compound & symmetry & theory & band gap of a free layer in HSE06 [eV] \\
\hline
Ba2Pb4(OH)2S5 & R-3m & DFT-HSE06 & 1.38 \\